| compound | symmetry | case | theory | result |
|---|---|---|---|---|
| cubic Zr4Fe7Ge6 | Im-3m | (001) plane strained biaxially by +1.5% | PBEsol+DMFT | γ_el 165.09 mJ/(mol K²) |
| monoclinic CeCu3Cl8 | C2/m | - | r2SCAN+rVV10 | hull distance 84 meV per atom; cohesive energy 3.62 eV/atom; total density of states (TDOS) at E_F 0.82 per eV per atom; band value of the electronic specific heat coefficient 23.0 mJ/(mol K²); crystallographic density D_x 3.70 g/cm3 |
| trigonal Ti3VGa2 | P-3m1 | - | r2SCAN | hull distance 0.0 meV per atom; cohesive energy 4.51 eV/atom; total density of states (TDOS) at E_F 0.74 per eV per atom; band value of the electronic specific heat coefficient 10.38 mJ/(mol K²); crystallographic density D_x 5.95 g/cm3 |
| tetragonal Ca2Pt3AgZn4 | P-4m2 | - | r2SCAN | hull distance 47 meV per atom; cohesive energy 3.65 eV/atom; total density of states (TDOS) at E_F 0.34 per eV per atom; band value of the electronic specific heat coefficient 8.1 mJ/(mol K²); crystallographic density D_x 9.21 g/cm3; formation enthalpy with spin-orbit coupling -0.625 eV/atom |
| monoclinic Ag2Au3In2 | C2/m | - | r2SCAN | hull distance 75 meV per atom; cohesive energy 3.09 eV/atom; total density of states (TDOS) at E_F 0.29 per eV per atom; band value of the electronic specific heat coefficient 4.69 mJ/(mol K²); crystallographic density D_x 12.59 g/cm3; formation enthalpy with spin-orbit coupling -0.114 eV/atom |
| tetragonal VO2 | I4/m | - | PBEsol+DMFT | γ_el 37.74 mJ/(mol K²) |
| InVO4 | Cmcm | - | PBEsol | average linear CTE at 300 K 4.818 ppm/K; average Grüneisen parameter at 300 K 0.480; constant-pressure heat capacity (Cp) at 300 K 111.36 J/(mol K); standard entropy at 298.15 K 117.96 J/(mol K) |
| orthorhombic Sr2MnN3 | Cmce | - | r2SCAN | constant-volume heat capacity at 50 K 24.6 J/(mol K); constant-volume heat capacity at 100 K 60.6 J/(mol K); constant-volume heat capacity at 200 K 100.2 J/(mol K); constant-volume heat capacity at 298 K 119.4 J/(mol K); constant-volume heat capacity at 600 K 139.8 J/(mol K); constant-volume heat capacity at 1000 K 145.8 J/(mol K) |
| Ni4CuZn7 | P-1 | - | r2SCAN | hull distance 66 meV per atom; cohesive energy 2.88 eV/atom; total density of states (TDOS) at E_F 0.41 per eV per atom; band value of the electronic specific heat coefficient 11.5 mJ/(mol K²); crystallographic density D_x 8.64 g/cm3 |
| tetragonal Sc2IrPt3Sn4 | P-4m2 | - | r2SCAN | hull distance 278 meV per atom; cohesive energy 5.10 eV/atom; total density of states (TDOS) at E_F 0.56 per eV per atom; band value of the electronic specific heat coefficient 13.2 mJ/(mol K²); crystallographic density D_x 10.81 g/cm3; formation enthalpy with spin-orbit coupling -0.552 eV/atom |
| orthorhombic NbS3 | Cmcm | - | PBEsol+DMFT | γ_el 2.968 mJ/(mol K²) |
| trigonal Fe2Co3Ga | P-3m1 | - | r2SCAN, harmonic | entropy of lattice vibrations at 298 K at the r2SCAN level 151.8 J/(mol K); r2SCAN wavenumber of the highest optical mode at Γ excluding the non-analytical term 289 cm⁻¹; largest imaginary phonon frequency (r2SCAN, given as negative, 0 if none) 0 cm⁻¹; r2SCAN wavenumber of the lowest Γ-point optical phonon (negative when imaginary) 110 cm⁻¹; first moment of the normalized r2SCAN phonon density of states 224 cm⁻¹; zero-point energy (ZPE) calculated with r2SCAN 41.6 meV per atom |
| Nb10C7 | C2/m | - | r2SCAN, quasi-harmonic to first order, at constant pressure, with the electrons' part, if any | C_P (r²SCAN, T = 300 K) 330 J/(mol K) |
| CoAl5 | P-3m1 | - | PBEsol+DMFT | γ_el 13.572 mJ/(mol K²) |
| cubic ErZrCo2 | Fm-3m | (110) plane strained biaxially by -1.5% | PBEsol+DMFT | γ_el 14.500 mJ/(mol K²) |
| MgCdCo2Ni2In2 | P-4m2 | at 8 GPa | PBEsol+DMFT | γ_el 13.016 mJ/(mol K²) |
| Mg5PdSn | P4/mmm | - | r2SCAN | hull distance 99 meV per atom; cohesive energy 2.53 eV/atom; total density of states (TDOS) at E_F 0.30 per eV per atom; band value of the electronic specific heat coefficient 5.04 mJ/(mol K²); crystallographic density D_x 3.84 g/cm3; formation enthalpy with spin-orbit coupling -0.251 eV/atom |
| AuSb2O6 | P42/mnm | - | r2SCAN | hull distance 109 meV per atom; cohesive energy 3.86 eV/atom; total density of states (TDOS) at E_F 0.16 per eV per atom; band value of the electronic specific heat coefficient 3.42 mJ/(mol K²); crystallographic density D_x 8.02 g/cm3; formation enthalpy with spin-orbit coupling -1.011 eV/atom |
| orthorhombic Y5SiBi2 | Pnma | - | r2SCAN+rVV10 | hull distance 0.0 meV per atom; cohesive energy 4.84 eV/atom; total density of states (TDOS) at E_F 0.70 per eV per atom; band value of the electronic specific heat coefficient 13.20 mJ/(mol K²); crystallographic density D_x 6.66 g/cm3; formation enthalpy with spin-orbit coupling -0.870 eV/atom |
| rhombohedral NiCu4 | R-3m | - | r2SCAN | hull distance 14 meV per atom; cohesive energy 4.03 eV/atom; total density of states (TDOS) at E_F 0.40 per eV per atom; band value of the electronic specific heat coefficient 4.70 mJ/(mol K²); crystallographic density D_x 9.28 g/cm3 |
| tetragonal Ni3IrPt4 | I4/mmm | - | r2SCAN | hull distance 54 meV per atom; cohesive energy 5.53 eV/atom; total density of states (TDOS) at E_F 1.03 per eV per atom; band value of the electronic specific heat coefficient 19.52 mJ/(mol K²); crystallographic density D_x 17.62 g/cm3; formation enthalpy with spin-orbit coupling -0.054 eV/atom |
| orthorhombic Sr2AlSnTe5 | Cmc2_1 | - | r2SCAN+rVV10 | hull distance 43 meV per atom; cohesive energy 3.72 eV/atom; total density of states (TDOS) at E_F 0.29 per eV per atom; band value of the electronic specific heat coefficient 6.03 mJ/(mol K²); crystallographic density D_x 5.37 g/cm3; formation enthalpy with spin-orbit coupling -1.084 eV/atom |
| CrBO4 | I-4 | - | PBEsol+DMFT | γ_el 51.348 mJ/(mol K²) |
| hexagonal CaNi5 | P6/mmm | - | PBEsol+DMFT at 600 K with a fixed double counting | magnetic-ion contribution to the states at the poorer edge of the DMFT gap (0 if there is no gap or a wide band sets it) 0.00 %; electronic heat capacity coefficient by DMFT 42.6 mJ/(mol K²) |